ZnCr₂O₄(100)/cubic GeTe(100) was studied in r²SCAN+rVV10, where its work of separation W_sep equals 1.49 J m⁻², its closest atomic contact across the interface equals 1.82 angstrom and its interfacial dipole equals 1.35 eV.

TaTe₄(100)/rhombohedral MoS₂(0001) was studied in r²SCAN+rVV10 (remark: this method failed a lab check: work of separation), where its work of separation W_sep equals 0.26 J m⁻².

Within r²SCAN+rVV10, ScNiSb(100)/MoO₃(100) is found to have a work of separation W_sep of 1.60 J m⁻², a closest atomic contact across the interface of 1.82 angstrom and an interfacial dipole of -2.70 eV.

Within r²SCAN+rVV10, the Ir(001)/KBr(110) interface (remark: this method failed a lab check: a work of adhesion's change between two substrates) is found to have a work of separation W_sep of 0.74 J m⁻², an effective work of adhesion min(W_sep, 2γ_metal) of 0.74 J m⁻² and an angle of contact of 142 °.

Amm2 BaTiO3(100) on P63/mmc MoSe2(0001) was studied in r²SCAN+rVV10, where its work of separation W_sep equals 0.521 J m⁻² and its closest atomic contact across the interface equals 2.98 angstrom.

Pnnm PtGe2(101) on P63/mmc BN(0001) was studied in r²SCAN+rVV10 (remark: this method failed a lab check: work of separation), where its work of separation W_sep equals 0.453 J m⁻².

Within r²SCAN+rVV10, ZrSiSe(001)/PtAl(100) is found to have a work of separation W_sep of 0.77 J m⁻², a closest atomic contact across the interface of 2.54 angstrom and a contact potential difference V_CPD of 0.36 eV.

Within r²SCAN+rVV10, F-43m BP(110) on P42/mmc PtS(101) is found to have a work of separation W_sep of 1.35 J m⁻², a closest atomic contact across the interface of 1.93 angstrom and an interfacial dipole of -0.0937 eV.

Within r²SCAN+rVV10, F-43m VFeSb(100) on Fm-3m PbS(100) is found to have a work of separation W_sep of 1.85 J m⁻², a closest atomic contact across the interface of 2.32 angstrom and an interfacial dipole of 0.366 eV.

MnPt(101)/BeSiN₂(100) was studied in r²SCAN+rVV10 (remark: this method failed a lab check: work of separation), where its work of separation W_sep equals 3.17 J m⁻².

Within r²SCAN+rVV10, R-3c Ga2O3(0001) on P-3m1 MgO2H2(0001) is found to have a work of separation W_sep of 1.12 J m⁻², a closest atomic contact across the interface of 1.72 angstrom and an interfacial dipole of 3.12 eV.

Sn(100)/CoSi(100), lattice match 3 was studied in r²SCAN+rVV10, where its work of separation W_sep equals 1.92 J m⁻², its closest atomic contact across the interface equals 2.59 angstrom and its contact potential difference V_CPD equals -0.483 eV.

Within r²SCAN+rVV10, BiOCl(001)/TeO₂(100) is found to have a work of separation W_sep of 0.200 J m⁻², a closest atomic contact across the interface of 3.27 angstrom and an interfacial dipole of 0.0500 eV.

Within r²SCAN+rVV10, cubic GeTe(110)/Sr₂GeSe₄(010) is found to have a work of separation W_sep of 0.479 J m⁻², a closest atomic contact across the interface of 2.61 angstrom and an interfacial dipole of 0.809 eV.

Pb(001) on MgO(001) (rock salt structure) was studied in r²SCAN+rVV10 (remark: this method failed a lab check: a work of adhesion's change between two substrates), where its work of separation W_sep equals 0.37 J m⁻², its effective work of adhesion min(W_sep, 2γ_metal) equals 0.37 J m⁻² and its angle of contact equals 102 °. When Pb on MgO is measured, the work of adhesion is 0.57 J/m² ((100) face, solid metal particles, ultrahigh vacuum, adsorption calorimetry).

SnO(001)/YTaO₄(001) was studied in r²SCAN+rVV10, where its work of separation W_sep equals 0.71 J m⁻², its closest atomic contact across the interface equals 2.94 angstrom and its interfacial dipole equals -0.51 eV.